Simulation summary

crystal, symmetry, method, remark, total magnetic moment per formula unit [μB]
CeB3C3, R3m, DFT-r2SCAN, another spin order may be lower, 0.85